DFT results

crystal & symmetry & case & functional & result \\
\hline
Ge1 Li2 O4 Zn1 & Pmn21, no. 31 & - & r2SCAN & mean Bader charge (Li) 0.89 e; mean Bader charge (Zn) 1.30 e; mean Bader charge (Ge) 2.42 e; mean Bader charge (O) -1.38 e \\
L12 CrPt3 & Pm-3m, no. 221 & - & BEEF-vdW & lowest optical phonon at the zone centre (negative if imaginary) 112.4 cm⁻¹ \\
wurtzite ZnS & P63mc, no. 186 & indium atom occupying a zinc lattice site, in the growth limit that most favours this defect & r2SCAN with HSE06 band edges & formation energy with Fermi level in mid gap 0.24 eV \\
Ge1 Ni1 Pt2 & Fmmm, no. 69 & - & r2SCAN & mean Bader charge (Pt) -0.47 e; mean Bader charge (Ni) 0.24 e; mean Bader charge (Ge) 0.71 e \\